compound, space group, theory, result
orthorhombic Sc2InBN4, #65, r2SCAN+rVV10, volume of the conventional unit cell 170.9 Å³; number of atoms in the cell 16
monoclinic MgCd(SCN)4, #4, r2SCAN, volume of the conventional unit cell 815.6 Å³; number of atoms in the cell 28
ZrNbAs2, P63mc, SevenNet-l3i5 (machine-learned potential), volume of the conventional unit cell (Z = 2) 154.4 Å³
orthorhombic Ba3SnO, #74, HSE06, volume of the conventional unit cell 651.4 Å³; number of atoms in the cell 20
monoclinic Lu4MnS7, #8, r2SCAN, volume of the conventional unit cell (Z = 2) 500.2 Å³; volume per atom 20.84 Å³
tetragonal MgSe, #136, optB88-vdW, volume of the conventional unit cell 225.1 Å³; number of atoms in the cell 8
orthorhombic KNO3, #59, r2SCAN+rVV10, volume of the conventional unit cell 130.7 Å³; number of atoms in the cell 10
monoclinic Eu2Pd4Bi5, #11, PBE+U, volume of the conventional unit cell (Z = 2) 561.9 Å³
rhombohedral ScLuO3, #167, SevenNet-l3i5+D3(BJ) (machine-learned potential), "volume of the conventional unit cell (hexagonal axes, 30 atoms) 392.8 Å³; volume per atom 13.09 Å³"
rock-salt SrSe, #225, LDA, volume of the conventional unit cell (Z = 4) 229.4 Å³
tetragonal CaAuLi3, #107, SOGGA, volume of the conventional unit cell (Z = 2) 219.2 Å³
orthorhombic FrNa5As2, #71, r2SCAN+rVV10, volume of the conventional unit cell (16 atoms) 526.6 Å³